First-principles data

crystal & symmetry & functional & remark & Wiedemann–Franz estimate of κ_e at room temperature [W/m·K] & bulk modulus divided by modulus of rigidity & longitudinal wave velocity [km/s] & transverse elastic wave velocity v_t [km/s] & Debye-averaged speed of sound [km/s] & θ_D [K] & minimum phonon thermal conductivity [W/m·K] \\
\hline
ZrPtGa & P6̄2c & r2SCAN & metallic, and in good metals electrons carry most of the heat & 4.1 & 2.09 & 4.98 & 2.69 & 3.00 & 344 & 0.85 \\